Calculated properties

| Formula | Space group | Theory | Remark | Result |
|---|---|---|---|---|
| LiScAlNbO6 | Pm | vdW-DF-cx | - | conventional cell volume (Z = 1) 123.5 Å³; volume per atom 12.35 Å³ |
| TaIrO4 | P21/c | RPBE | - | unit cell volume 141.5 Å³; number of atoms in the cell 12; volume per atom 11.79 Å³ |
| lanthanum yttriate | P3m1, #156 | vdW-DF-cx | - | volume of the conventional unit cell (Z = 1) 74.09 Å³ |
| Ge1 Se1 Sn2 Te2 | P3m1, #156 | DFT-PBEsol | - | cell volume (6 atoms) 166.2 Å³; volume per atom 27.70 Å³ |
| In2 La1 Ni3 | P6/mmm, #191 | DFT (r2SCAN) | - | cell volume (Z = 3) 324.0 Å³ |
| chalcopyrite GaAlAs2 | I-42d | DFT (r2SCAN) | - | conventional cell volume 365.2 Å³; number of atoms in the cell 16 |
| Al2 Ga1 In1 N6 Sc2 | Amm2, #38 | DFT-PBE | - | unit-cell volume (24 atoms) 255.4 Å³ |
| Cu2 Ga1 Ti1 | F-43m, #216 | DFT (r2SCAN) | - | volume of the unit cell (16 atoms) 213.8 Å³ |
| Al5 Ni1 | Amm2, #38 | EAM (force field) | doubtful: it relaxed to a cell whose proportions differ from the given one's by over 8% | unit-cell volume (Z = 2) 192.7 Å³ |
| O10 U2 Y3 | C2/m, #12 | r2SCAN+U | - | unit cell volume (Z = 2) 377.7 Å³ |
| lead zirconate titanate 50/50 | Pmm2, #25 | DFT (r2SCAN) | - | volume of the unit cell 138.0 Å³; number of atoms in the cell 10 |
| P1 Se5 W1 | C2/c, #15 | DFT (r2SCAN) | - | unit-cell volume (Z = 4) 709.8 Å³ |
| ZrSe2Br2 | P-1 | r2SCAN+D3(BJ) | - | unit cell volume (10 atoms) 279.5 Å³ |
| monoclinic BaBiO3 | C2/m | DFT (r2SCAN) | - | conventional cell volume 332.3 Å³; number of atoms in the cell 20 |
| rosiaite (lead metaantimonate) | - | DFT (r2SCAN) | - | unit cell volume 132.4 Å³; number of atoms in the cell 9 |
| Au1 F6 Hf1 In1 | P-1, #2 | DFT (r2SCAN) | - | conventional cell volume 1012 Å³; number of atoms in the cell 72 |
| As1 Ga1 In4 Sb4 | Imm2, #44 | DFT (r2SCAN) | - | cell volume 650.9 Å³; number of formula units Z 2 |
| rock-salt tin monotelluride | - | DFT (LDA) | - | cell volume (8 atoms) 240.1 Å³; volume per atom 30.02 Å³ |
| MgIn5O8 | F-43m | DFT (r2SCAN) | - | unit-cell volume 757.2 Å³; number of atoms in the cell 56; volume per atom 13.52 Å³ |
| Co6 Ga1 Ti5 | Immm, #71 | DFT (r2SCAN) | - | cell volume 312.5 Å³; number of atoms in the cell 24; volume per atom 13.02 Å³ |
| B2 caesium iodide | - | DFT (r2SCAN) | - | conventional cell volume (Z = 1) 98.30 Å³ |
| O3 Si1 Sn1 | R3m, #160 | BLYP+D3(BJ) | doubtful | unit cell volume (hexagonal axes, 15 atoms) 154.2 Å³ |
| fluorite hafnium dioxide | - | DFT (r2SCAN) | - | unit-cell volume (12 atoms) 128.8 Å³ |
| Fe1 Hf1 Ni1 Si2 | I-4m2, #119 | r2SCAN-L | - | conventional cell volume (Z = 2) 133.2 Å³ |